First-principles data

Q: What does PET-OMat-S (machine-learned potential) give for intermetallic Sc₂MoMn (P4mm, tetragonal)?
A: The volume of the conventional unit cell is 72.92 Å³ and the number of atoms in the cell is 4.